| crystal | space group | case | method | result |
|---|---|---|---|---|
| BaCaZnSb2 | Cmc21, #36 | T = 300 K | r2SCAN+rVV10 | lattice component of thermal conductivity (κl) 1.9 W m⁻¹ K⁻¹; isotopically pure κph 2.0 W m⁻¹ K⁻¹; lattice thermal conductivity of a polycrystal with 100 nm grains 1.5 W m⁻¹ K⁻¹; phonon thermal diffusivity Dph 1.5 mm²/s; constant-volume heat capacity 1.29 MJ/(m³ K); heat-capacity-weighted mean anharmonic linewidth relative to frequency (%) 1.6 |
| Mn2(HPO3)F2 | Pnma, #62 | T = 300 K | r2SCAN+U | lattice thermal conductivity along the a axis 3.5 W m⁻¹ K⁻¹; b-axis lattice thermal conductivity 3.9 W m⁻¹ K⁻¹; κL along c 3.0 W m⁻¹ K⁻¹ |